Simulation summary

Formula; Symmetry; System; Theory; Result
LuAgSe2; P212121, orthorhombic; temperature: 300, bands: hse06, carriers: electrons, doping: 19; strained cells' stresses (r²SCAN+rVV10); longitudinal modulus used as AMSET input 97 GPa
LaCo12B6; R-3m, rhombohedral; -; r²SCAN; average volume per atom 10 Å3/atom
Pd2OF2; I41/amd; -; HSE; calculated minimum direct band gap 2.92 eV
CaCN2; R-3m; -; r²SCAN+rVV10; "pressure coefficient of the mean refractive index 6.00 10⁻³ per GPa; highest AO figure of merit for longitudinal acoustic waves 2.47 10⁻¹⁵ s³/kg; largest Brillouin scattering figure of merit n⁷p²/ρv 535.3 10⁻⁹ m² s/kg"